Computed values

compound & space group & system & theory & remark & result \\
\hline
Pt7Ge & Fm-3m & - & PET-OMat-S (machine-learned potential) & - & bulk elastic modulus 219 GPa \\
CoLa₂Ni₃P₄ & P-4m2 & - & r2SCAN+SOC & - & magnetic polarization J (spin only) 0.12 T \\
Ca2OsH6 & Fm-3m & - & DFT-r2SCAN & - & volume 10.4 Å^3/atom \\
chi-phase Re₂₄Sc₅ & - & - & DFT-r2SCAN & - & ε2 at 0.5 eV excluding the intraband (Drude) term 80; ε2 at 0.75 eV excluding the intraband (Drude) term 54; ε2 at 1 eV excluding the intraband (Drude) term 53; ε2 at 1.25 eV excluding the intraband (Drude) term 34; ε2 at 1.5 eV excluding the intraband (Drude) term 34; ε2 at 2 eV excluding the intraband (Drude) term 35 \\
ordered Hf₀.₅Zr₀.₅O₂ & Pc & tantalum substitutional on hafnium paired with the zirconium vacancy (Ta_Hf–V_Zr), atomically ordered alloy & DFT-r2SCAN & some electrons of Ta_Hf–v_Zr(-7) may be the host's own; Ta_Hf–v_Zr(-7) may not be converged; Ta_Hf–v_Zr can rearrange into a lower defect & metastable (6-/7-) transition level above the valence band 4.52 eV \\
BaO₆PrSbSr & F-43m & - & DFT-r2SCAN & - & enthalpy of formation -2.78 eV atom⁻¹ \\
FLaO₃Se & P2₁/c & - & DFT-r2SCAN & - & enthalpy of formation -2.59 eV atom⁻¹ \\
Al₂Ni₃O₈ & C2/m & - & DFT-r2SCAN & - & enthalpy of formation -1.79 eV atom⁻¹ \\
Br₈GePbSn₂ & P2/m & Sn-119 Moessbauer spectrometry & r2SCAN+rVV10 & - & Sn Mössbauer shift δ (w.r.t. CaSnO₃ or SnO₂) 4.20 mm/s; quadrupole splitting ΔEQ of Sn 0.12 mm/s; Sn-site Vzz -1.45 ×10²¹ V/m²; ηQ(Sn) 0.34 \\
Mn5CoNi & R3m & - & r2SCAN+rVV10 & - & volume 10.3 Å^3/atom \\
InCr5Se8 & C2/m & - & DFT-HSE06 & - & calculated bandgap 0.86 eV \\
iron orthotantalate & Pbcn & evaluated at temperature T = 600 K & r2SCAN+U & - & phononic part of the thermal conductivity 3.4 W/mK; isotopically pure lattice thermal conductivity 3.4 W/mK; κ_lat (grain size 100 nm) 2.9 W/mK; phonon thermal diffusivity 0.98 mm²/s; volumetric heat capacity at constant volume 3.46 MJ/(m³ K); heat-capacity-weighted anharmonic linewidth-to-frequency ratio in percent 5.6 \\